With r2SCAN with spin–orbit coupling, we obtain for hole-type charge carriers in MgGa2SnAs4 (#121) (remark: The undoped crystal's own electrons and holes change the coefficient by 10 μV/K or more up to 10¹⁸ per cm³ at 900 K, and the second set's often at heavier doping and lower temperature too. Those values hang on the gap, and on giving electrons and holes the same relaxation time. r2SCAN usually makes a gap too narrow. HSE06 gives these bands a gap of 1.10 eV) a Seebeck coefficient at 600 K (doping 1e+18 per cm³) of 578 μV/K, a Seebeck coefficient at 600 K (doping 1e+19 per cm³) of 382 μV/K, a Seebeck coefficient at 600 K (doping 1e+20 per cm³) of 203 μV/K and a Seebeck coefficient at 600 K (doping 1e+21 per cm³) of 85 μV/K.

With r²SCAN, we obtain for Rh6ZnGa5 (#65) a plasma frequency of 4.82 eV, a rms Fermi velocity of 8.66 ×10⁵ m/s, a resistivity times mean free path of 20.7 ×10⁻¹⁶ Ω m², a lowest plasma frequency of 4.69 eV, a highest plasma frequency of 4.90 eV and a resistivity times mean free path along best axis of 18.9 ×10⁻¹⁶ Ω m².

With r²SCAN, we obtain for ThCu2Sn2 (#129) a mean Bader basin volume (Th) of 24.7 Å³, a mean Bader basin volume (Cu) of 16.0 Å³ and a mean Bader basin volume (Sn) of 23.6 Å³.

Calculations on the (010) facet of La3PdGe3 (#44) (10.8 Å film) with PBEsol yield a work function of 3.48 eV.

With r²SCAN, we obtain for HfTiO4 (#4) a density of 7.85 g/cm³, an energy above competing phases of 70 meV/atom and a cohesive energy of 7.23 eV/atom. Measurements on HfTiO4 (Pbcn) find a density of 7.21 g/cm³.

With r2SCAN+U, we obtain for Li3Ni2OsO6 (C2/m) an elastic constant (C44) of 48.2 GPa, an elastic constant (C55) of 50.4 GPa, an elastic constant (C66) of 84.0 GPa, an elastic constant (C15) of 16.3 GPa, an elastic constant (C25) of -13.8 GPa and an elastic constant (C35) of 1.0 GPa.

With r2SCAN with HSE06 band edges, we obtain for a lithium substitutional on zinc (LiZn) in Zn3GaAlSe6 (#146) (in the growth that favours it most) (remark: further charges may be stable) a formation energy with Fermi level at valence band top (charge +1) of 1.54 eV, a formation energy with Fermi level at valence band top (charge 0) of 0.70 eV and a formation energy with Fermi level at valence band top (charge -1) of 1.54 eV.

With r²SCAN, we obtain for Sr2H3Br (#164) a hole mass (in the ab plane) of 0.27 m_e and a hole mass (along c) of 4.2 m_e.

With r2SCAN with HSE06 band edges, we obtain for a carbon substitutional on nitrogen (CN) in InAl3N4 (#8) (site 2a at 0.69 0 0.69, in equilibrium with the phases into which the crystal would decompose) a formation energy with Fermi level at valence band top (charge +1) of 3.78 eV, a formation energy with Fermi level at valence band top (charge 0) of 4.27 eV and a formation energy with Fermi level at valence band top (charge -1) of 5.52 eV.

With r²SCAN, we obtain for Hf3TaRu4 (#123) (remark: metallic, and in good metals electrons carry most of the heat) a bulk over shear modulus of 2.34, a longitudinal sound speed of 4.98 km/s, a transverse sound speed of 2.60 km/s, a mean sound speed of 2.91 km/s, a Debye temperature of 340 K and a minimum lattice thermal conductivity of 0.87 W/(m K).

With r²SCAN, we obtain for Ca5InSn4 (#123) a permittivity at 633 nm (ε1) of -7.6 and a permittivity at 633 nm (ε2) of 7.9.

Calculations on Ta3Ir4Ga (#47) with r²SCAN yield an electrons per atom (filled shells, Ga 4p) of 2.3 and a band centre from the Fermi level (filled shells, Ga 4p) of -4.69 eV.